| Compound | Symmetry | Case | Method | Surface ionisation energy by G0W0 at the most stable face [eV] | Surface electron affinity by G0W0 at the most stable face [eV] |
|---|---|---|---|---|---|
| monocalcium silicate (CaSiO$_3$) | P2$_1$/c, monoclinic | (100) surface plane | band alignment in G0W0 (on r²SCAN's bands) | 8.70 | 0.55 |